Simulation summary

compound & space group & system & theory & result \\
\hline
RbLu(SO4)2 & P2/c, no. 13 & calculated at 300 K & DFT-r2SCAN & median speed of the phonons responsible for heat conduction along the easiest heat-flow direction 1.8 km s⁻¹; median lifetime of phonons carrying heat along the best-conducting direction 4.7 ps \\
Ca2NiTe4O10Cl2 & P-1 & at 300 K & r2SCAN+U & median speed of the phonons responsible for heat conduction along the easiest heat-flow direction 1.5 km s⁻¹; median lifetime of phonons carrying heat along the best-conducting direction 3.0 ps \\
AuAsO4 & C2/c & at 600 K & DFT-r2SCAN & median group velocity of heat-carrying phonons along the direction of lowest thermal conductivity 1.3 km s⁻¹; median relaxation time of heat-carrying phonons along the lowest-κ direction 9.8 ps \\
ordered Cs0.5K0.5CaSb & P4mm, no. 99 & calculated at 300 K & r2SCAN+rVV10 & median group velocity of heat-carrying phonons along the direction of lowest thermal conductivity 1.1 km s⁻¹; median relaxation time of heat-carrying phonons along the lowest-κ direction 8.1 ps \\
HfP2S6 & R3, no. 146 & calculated at 600 K & r2SCAN+rVV10 & median group velocity of heat-carrying phonons along the direction of lowest thermal conductivity 1.5 km s⁻¹; median relaxation time of heat-carrying phonons along the lowest-κ direction 25 ps \\
Y(SeO4)F & C2/m, no. 12 & calculated at 300 K & DFT-r2SCAN & thermal-conductivity-weighted median phonon group velocity 2.7 km s⁻¹ \\
GaP3O9 & P2_1/c, no. 14 & calculated at 600 K & DFT-r2SCAN & thermal-conductivity-weighted median phonon group velocity 2.5 km s⁻¹ \\
Ba2RuO2Se2 & C2/m, no. 12 & calculated at 600 K & DFT-r2SCAN & median speed of the phonons responsible for heat conduction along the easiest heat-flow direction 1.4 km s⁻¹; median lifetime of phonons carrying heat along the best-conducting direction 4.1 ps \\
Ca4LuO(BO3)3 & Cm, no. 8 & calculated at 300 K & DFT-r2SCAN & thermal-conductivity-weighted median phonon group velocity 2.7 km s⁻¹ \\
Ba2ZrSe2S2 & I4/mmm, no. 139 & calculated at 300 K & r2SCAN+rVV10 & median group velocity of heat-carrying phonons along the direction of lowest thermal conductivity 1.8 km s⁻¹; median relaxation time of heat-carrying phonons along the lowest-κ direction 14 ps \\
CuSe2Br & P2_1/c, no. 14 & calculated at 300 K & r2SCAN+rVV10 & median group velocity of heat-carrying phonons along the direction of lowest thermal conductivity 0.83 km s⁻¹; median relaxation time of heat-carrying phonons along the lowest-κ direction 19 ps \\
MoSeS & P-3m1 & at 600 K & r2SCAN+rVV10 & median speed of the phonons responsible for heat conduction along the easiest heat-flow direction 2.9 km s⁻¹; median lifetime of phonons carrying heat along the best-conducting direction 14 ps \\
Y2NCl3 & Pbcn, no. 60 & calculated at 300 K & DFT-r2SCAN & median speed of the phonons responsible for heat conduction along the easiest heat-flow direction 2.3 km s⁻¹; median lifetime of phonons carrying heat along the best-conducting direction 1.3 ps \\
BaNi2(PO4)2 & R-3 & at 600 K & r2SCAN+U & median speed of the phonons responsible for heat conduction along the easiest heat-flow direction 2.3 km s⁻¹; median lifetime of phonons carrying heat along the best-conducting direction 2.1 ps \\
La2Te4O11 & C2/c, no. 15 & calculated at 600 K & DFT-r2SCAN & median speed of the phonons responsible for heat conduction along the easiest heat-flow direction 1.7 km s⁻¹; median lifetime of phonons carrying heat along the best-conducting direction 2.9 ps \\
orpiment (As2S3) & - & calculated at 300 K & r2SCAN+rVV10 & median group velocity of heat-carrying phonons along the direction of lowest thermal conductivity 1.2 km s⁻¹; median relaxation time of heat-carrying phonons along the lowest-κ direction 17 ps \\